| crystal | symmetry | functional | result |
|---|---|---|---|
| PtRh2Cu | Cmmm | r2SCAN | ΔEf 0.02 eV atom⁻¹ |
| Ti5SiSb3 | P63/mcm, hexagonal | r2SCAN | bulk elastic modulus 125 GPa |
| GaCr3S6 | P3m1, trigonal | r2SCAN | Bader volume averaged over Ga sites 13.0 Å³; Bader volume averaged over Cr sites 9.6 Å³; Bader volume averaged over S sites 23.8 Å³ |
| MoVSe2Te2 | P3m1, trigonal | PBEsol | near-Fermi-level density of states (DOS, window half-width ≈ 0.2 eV) 0.203 states/eV per atom; spin polarization near the Fermi level -50.90 %; largest on-site spin moment 1.018 μB |